[PBEsol] Sn2MgCaO6 (space group R3): effective mass of electrons = 0.32 mₑ
[r2SCAN] ZnCdMg2Te4 (space group Pmm2): effective mass of electrons = 0.16 mₑ
[LDA] Bi2Se2Te (space group R3m): effective mass of electrons = 0.15 mₑ
[HLE16] NiAs-type beryllium selenide: effective mass of electrons = 0.40 mₑ
[r2SCAN+U] NiP2TeO8 (space group P-1): effective mass of electrons = 13.00 mₑ
[HSE06+D3] n-butane (C4H10) (remark: doubtful): effective mass of electrons = 1.99 mₑ
[r2SCAN] ZrCs2Te3O12 (space group R-3m): effective mass of electrons = 0.50 mₑ
[rVV10] Ga3Hg3TeSe2I3 (space group P31m) (remark: doubtful: the gap is so narrow that the bands may be inverted): effective mass of electrons = 0.12 mₑ
[r2SCAN] Ba3SnO4 (space group Pmn21): effective mass of electrons = 1.20 mₑ
[r2SCAN] Na2TlAlO4 (space group I-4): effective mass of electrons = 0.45 mₑ
[r2SCAN+U+rVV10] CrYCsCl6 (space group C2): effective mass of electrons = 18.00 mₑ
[revTPSS] Rb2GeSe2O8 (space group R-3m): effective mass of electrons = 0.54 mₑ